DFT results

Task: estimate the PBEsol result for Au2MgSe2SiTe2 in No. 5.
Answer: softest optical mode frequency at q = 0 (negative if unstable) 37.86 cm-1, average electronic part of the relative permittivity 10.89 and static refractive index n(0) averaged over directions 3.301

Task: estimate the r²SCAN result for ordered Mg0.75Hg0.25S in No. 215 (biaxial ε∥ = +3%, (110) plane).
Answer: softest optical mode frequency at q = 0 (negative if unstable) 56.97 cm-1, average electronic part of the relative permittivity 4.652 and static refractive index n(0) averaged over directions 2.157

Q: What does HSE06 give for AlH3Na3Sb3Sc2 in No. 146?
A: The softest optical mode frequency at q = 0 (negative if unstable) is 43.61 cm-1.

Task: estimate the HSE03 result for Cd2GaLiS4 in No. 121 (biaxial ε∥ = -3%, (001) plane).
Answer: softest optical mode frequency at q = 0 (negative if unstable) 69.14 cm-1